Computed values

Zr₃SnO (No. 63); r²SCAN; mean interband ε2 from 800 to 2500 nm: 34
C₄H₁₄CdCl₄N₂ (No. 14), (011)-oriented surface, terminated by Cl over Cd₂Cl₂, from the bulk band edges; r²SCAN+rVV10; surface electron affinity: 3.46 eV